Sr16Y7Bi8MnO48 [P-1] by r2SCANh → cell volume V (Z = 1) 1162 Å³
CaZnPb [P63/mmc] by DFT-r2SCAN → unit cell volume (6 atoms) 156.9 Å³
GdMoO4 [P2/c] by DFT-PBE → volume of the unit cell (12 atoms) 152.5 Å³
YFe5Al [Pnma] by DFT-r2SCAN → cell volume 410.8 Å³, number of formula units Z 4
BaCaO4 [Cmmm] by WC → unit-cell volume 171.5 Å³, number of atoms in the cell 12
clausthalite (PbSe) by PET-MAD-S 1.6 (machine-learned potential) → unit-cell volume (8 atoms) 236.7 Å³
K2PbGeH6 [Pm] by r2SCAN+rVV10 → cell volume (Z = 1) 176.6 Å³, volume per atom 17.66 Å³
Rb2HfGeO5 [Cmcm] by DFT-r2SCAN → unit cell volume 544.0 Å³, number of formula units Z 4